Computed values

| formula | space group | case | theory | remark | mean electron effective mass [m_e] |
|---|---|---|---|---|---|
| Rb4Mg3Br10 | I4/mmm, #139 | - | r²SCAN+rVV10 | - | 0.46 |
| PrHBr2 | R3m, #160 | - | r²SCAN+rVV10 | - | 1.70 |
| KCaCuCl4 | P21/m, #11 | - | r²SCAN+rVV10 | - | 0.47 |
| InBPSb | R3m, #160 | - | DFT-r2SCAN | - | 0.32 |
| Cs2HgTe | Fm-3m, #225 | - | r²SCAN+rVV10 | - | 0.34 |
| C4H7BrINS2 | Cc, #9 | uniaxial strain ∥ [100]: -4.5%, transverse dimensions constant | r²SCAN+D3(BJ) | doubtful | 6.22 |
| MgGa2S3Se | P1, #1 | - | SOGGA | - | 0.24 |
| TmNiO3 | P21/c | - | r²SCAN+U | - | 1.40 |
| Ag3Zn2F7 | I4/mmm, #139 | - | DFT-r2SCAN | - | 0.43 |
| ScSb3Se4Te2 | Cm, #8 | uniaxially strained by -3% along [010] | DFT (LDA) | - | 0.29 |
| K2Cu2NpS4 | C2/m, #12 | - | DFT-r2SCAN | - | 4.10 |
| ordered Sb2S0.5Se0.5Te2 | Cm, #8 | 2D sheet, 2 ML | rev-vdW-DF2 | - | 0.11 |
| CsAs2Se4 | P-1, #2 | - | r²SCAN+rVV10 | - | 0.79 |
| RbLi2InBrCl5 | P1 | - | DFT-PBEsol | - | 0.74 |
| Bi2S2Se | R-3m, #166 | - | r²SCAN+D3(BJ) | - | 0.20 |
| Y7RhBr12 | R-3, #148 | - | r²SCAN+rVV10 | - | 3.50 |